{"formula": "Sc6In2GaN9", "sg": "P-31m", "xc": "PET-OMat-S+D3(BJ) (machine-learned potential)", "unit cell volume (Z = 1) [Å³]": 204.9, "volume per atom [Å³]": 11.38}
{"formula": "half-Heusler ScPdBi", "sg": "F4̄3m", "xc": "r²SCAN+rVV10", "unit cell volume [Å³]": 267.4, "number of atoms in the cell": 12}
{"formula": "In2Ga2As3Sb", "sg": "P3m1", "xc": "GFN1-xTB (tight binding)", "unit cell volume [Å³]": 212.7, "number of atoms in the cell": 8}
{"formula": "Ti₂ReC", "sg": "P4/mmm", "xc": "r2SCAN", "unit cell volume (Z = 2) [Å³]": 106.8}
{"formula": "CuMgInTe₃", "sg": "C222₁", "xc": "HSE06", "unit cell volume [Å³]": 759.4, "number of formula units Z": 4}
{"formula": "CaPo₆Te₂", "sg": "P4/nmm", "xc": "r2SCAN", "unit cell volume [Å³]": 649.8, "number of formula units Z": 2, "volume per atom [Å³]": 36.10}
{"formula": "Ba₂CaSe₃", "sg": "P3̄m1", "xc": "HSE06", "unit cell volume [Å³]": 197.1, "number of formula units Z": 1, "volume per atom [Å³]": 32.84}
{"formula": "LaAl₃", "sg": "Pmmn", "xc": "r2SCAN", "unit cell volume [Å³]": 177.6, "number of formula units Z": 2}
{"formula": "CaZnSiH", "sg": "P4/nmm", "xc": "r2SCAN", "unit cell volume (8 atoms) [Å³]": 126.5, "volume per atom [Å³]": 15.81}
{"formula": "BaLa3Al8", "sg": "P3m1", "xc": "PBEsol", "unit cell volume (Z = 1) [Å³]": 270.3}
{"formula": "CaSnC2O6", "sg": "R-3", "xc": "r2SCAN", "unit cell volume (hexagonal axes, 30 atoms) [Å³]": 396.1}
{"formula": "LiAs", "sg": "P4/mmm", "xc": "r2SCAN", "unit cell volume [Å³]": 32.31, "number of formula units Z": 1, "volume per atom [Å³]": 16.16}
{"formula": "Be₂P", "sg": "Fm3̄m", "xc": "r2SCAN", "unit cell volume (12 atoms) [Å³]": 138.5, "volume per atom [Å³]": 11.54}
{"formula": "KHO", "sg": "P2₁", "xc": "PBEsol", "remark": "doubtful: it relaxed to a cell whose proportions differ from the given one's by over 8%", "unit cell volume (Z = 2) [Å³]": 79.11}
{"formula": "ZnGa₂Po₄", "sg": "C2", "xc": "PBEsol", "unit cell volume (14 atoms) [Å³]": 453.0}
{"formula": "AuIn₄", "sg": "Ccce", "xc": "MACE-MPA-0 (machine-learned potential)", "unit cell volume (20 atoms) [Å³]": 513.4}
{"formula": "antifluorite Ca₂Si", "xc": "r2SCAN", "unit cell volume [Å³]": 367.1, "number of atoms in the cell": 12}
{"formula": "V2NbSb", "sg": "Ama2", "xc": "SevenNet-0 (machine-learned potential)", "unit cell volume (Z = 4) [Å³]": 263.5, "volume per atom [Å³]": 16.47}
{"formula": "GaAsAl₄N₂P₄", "sg": "Cm", "xc": "HSE06", "unit cell volume (Z = 2) [Å³]": 415.7}
{"formula": "MgAlSi", "sg": "Pnma", "xc": "r2SCAN", "unit cell volume [Å³]": 209.4, "number of atoms in the cell": 12}
{"formula": "CrMn₆Ge₆", "sg": "P6/mmm", "xc": "r2SCAN", "unit cell volume (Z = 1) [Å³]": 183.0}
{"formula": "Na2Se3", "sg": "Cmc21", "xc": "r²SCAN+rVV10", "unit cell volume (20 atoms) [Å³]": 479.4}
{"formula": "Nb2SSe3", "sg": "P3m1", "xc": "BEEF-vdW", "unit cell volume [Å³]": 136.4, "number of formula units Z": 1, "volume per atom [Å³]": 22.73}
{"formula": "double perovskite Ba₂YNbO₆", "xc": "r2SCAN", "unit cell volume (40 atoms) [Å³]": 605.6}
{"formula": "α-Li₃BO₃", "xc": "r²SCAN+rVV10", "unit cell volume (Z = 4) [Å³]": 238.8}
{"formula": "SnGe₃S₄", "sg": "Pm", "xc": "PET-OMAD-S (machine-learned potential)", "unit cell volume [Å³]": 166.1, "number of formula units Z": 1, "volume per atom [Å³]": 20.76}
{"formula": "MgTaPt₂", "sg": "P4/mmm", "xc": "MS-B86bl", "unit cell volume [Å³]": 63.08, "number of atoms in the cell": 4}
{"formula": "RbTl₂WO₃F₃", "sg": "R3", "xc": "r²SCAN+rVV10", "unit cell volume (hexagonal axes) [Å³]": 540.6, "number of atoms in the cell": 30}
{"formula": "ordered Mg₀.₂Zn₀.₈O", "sg": "P3m1", "xc": "rigid-ion Morse (force field)", "unit cell volume (20 atoms) [Å³]": 234.3}
{"formula": "HgIn₄Sb₄Se", "sg": "Cm", "xc": "PBEsol", "unit cell volume (Z = 2) [Å³]": 673.0}
{"formula": "CaMgScWO₆", "sg": "Cm", "xc": "r²SCAN+D3(BJ)-ATM", "unit cell volume [Å³]": 229.7, "number of formula units Z": 2}
{"formula": "BaSb₂O₆", "sg": "Pbam", "xc": "HISS", "unit cell volume [Å³]": 240.4, "number of atoms in the cell": 18, "volume per atom [Å³]": 13.35}